DFT results

Compound  Space group  Functional  Result
CuAu-I ordered GaInAs₂  P4̄m2  PET-OMAD-S (machine-learned potential)  conventional cell volume 101.7 Å³; number of formula units Z 1; volume per atom 25.42 Å³
monoclinic PaLi₂Cs₂Se₄  C2/m  r2SCAN+rVV10  unit cell volume (18 atoms) 528.7 Å³; volume per atom 29.37 Å³
rhombohedral ZnCd₃Cs₂F₁₂  R3̄m  r2SCAN  cell volume (hexagonal axes) 981.7 Å³; number of formula units Z 3
rhombohedral ZrPbCa₂O₆  R3  r2SCAN  volume of the conventional unit cell (hexagonal axes, 30 atoms) 422.4 Å³
rhombohedral Co₁₂LaB₆  R3̄m  PBE  volume of the unit cell (hexagonal axes) 575.7 Å³; number of atoms in the cell 57
Y4MgP3  P63/mmc  r2SCAN  volume of the unit cell (Z = 2) 409.9 Å³
TmScS3  Pnma  r2SCAN  unit-cell volume 416.6 Å³; number of atoms in the cell 20
SrIrGe2  R-3m  PBEsol  unit cell volume (hexagonal axes, 12 atoms) 248.0 Å³
orthorhombic TlLiSSe  I2₁2₁2₁  MACE-MPA-0 (machine-learned potential)  conventional cell volume 420.7 Å³; number of formula units Z 4
tetragonal CoPt₂Nb  P4/mmm  PBEsol  unit cell volume (4 atoms) 56.68 Å³; volume per atom 14.17 Å³
KLiSO4  P63  r2SCAN  unit cell volume 196.8 Å³; number of formula units Z 2; volume per atom 14.06 Å³
NaTl3Li4S4  P-43m  LDA  volume of the conventional unit cell 281.5 Å³; number of formula units Z 1; volume per atom 23.46 Å³
orthorhombic VTaO₅  Pnma  r2SCAN+U+rVV10  cell volume (Z = 4) 457.8 Å³
cubic Y₂Si₂O₇ (YPS)  Fd3̄m  BLYP  cell volume V 934.6 Å³; number of atoms in the cell 88
rhombohedral LaH₂I  R3̄m  r2SCAN+D3(BJ)  volume of the conventional unit cell (hexagonal axes) 498.0 Å³; number of formula units Z 6
hexagonal AlZnV₄C₂  P6̄m2  optB86b-vdW  unit-cell volume (Z = 1) 95.25 Å³